DFT results

When Ag3Au3Sn10P12 (silver gold tin phosphide) in R3m, No. 160 is calculated with DFT-HSE06, the calculated direct gap Eg^dir is 0.94 eV.